Computed values

With DFT-r2SCAN, we obtain for HfAu$_6$Zn in C2/m a magnitude of e²qQ/h at the Zn site of 7.94 MHz and a highest zero-field quadrupole resonance frequency of the Zn nuclei of 2.28 MHz.
With r2SCAN+rVV10, we obtain for germanium monosulfide (GeS) in P6$_3$mc (at 300 K) an a-axis lattice thermal conductivity of a single 100 nm grain of 4.7 W/(m·K), a grain-interior phonon thermal conductivity parallel to b at 100 nm grain size of 4.7 W/(m·K) and an intragrain lattice thermal conductivity along c for a grain size of 100 nm of 1.3 W/(m·K).
Calculations on Y2TeSe in P63/mmc with r2SCAN+rVV10 (remark: metallic, and in good metals electrons carry most of the heat) yield a Pugh ratio (K/G) of 1.89, a speed of sound (longitudinal) of 4.66 km s⁻¹, a transverse elastic wave velocity v$_t$ of 2.60 km s⁻¹, a Debye sound velocity v$_D$ of 2.89 km s⁻¹, a Debye characteristic temperature of 290 K and a minimum lattice thermal conductivity of 0.62 W/(m·K).
Calculations on ZnO(10$\bar{1}$0) with an Er overlayer with DFT-r2SCAN yield a specific interface energy γ$_i$ of -9.55 J/m2.